Li2BaSiS4 (I-42m)
functional: DFT (r2SCAN)
cell volume V: 352.2 Å³
number of atoms in the cell: 16
volume per atom: 22.01 Å³

cubic ScPd₂Sb (Fm3̄m)
functional: DFT (r2SCAN)
unit-cell volume: 283.2 Å³
number of formula units Z: 4
volume per atom: 17.70 Å³

B33 ZrNi
functional: PET-MAD-S 1.6 (machine-learned potential)
unit cell volume: 133.0 Å³
number of formula units Z: 4

Cs2Na3(CN2)2(N3) (Fmmm)
functional: DFT (r2SCAN)
volume of the unit cell (56 atoms): 1038 Å³

tetragonal Sn₃Si₂ (I4₁/amd)
functional: MACE-MPA-0 (machine-learned potential)
unit cell volume: 571.9 Å³
number of formula units Z: 4

inverse Heusler Fe₂CoSi (F4̄3m)
functional: PBE+D3
unit cell volume: 170.9 Å³
number of formula units Z: 4
volume per atom: 10.68 Å³

orthorhombic BaCaHf₂O₆ (Imm2)
functional: DFT (PBEsol)
unit cell volume (20 atoms): 271.1 Å³

monoclinic Sr₂Mg₂Pd₂Sn₃Ge (C2)
functional: DFT (PBEsol)
cell volume V: 468.7 Å³
number of formula units Z: 2

stannite CCdTS (I4̄2m)
functional: B1WC
volume of the conventional unit cell: 330.7 Å³
number of atoms in the cell: 16

Ni16O31F (P3m1)
functional: DFT (r2SCAN)
cell volume V (48 atoms): 493.0 Å³

orthorhombic MgIn₂Cl₄ (Pbam)
functional: DFT (r2SCAN)
volume of the unit cell: 378.8 Å³
number of atoms in the cell: 14

monoclinic Ca₂(BO₃)Cl (P2₁/c)
functional: DFT (r2SCAN)
volume of the unit cell (28 atoms): 416.6 Å³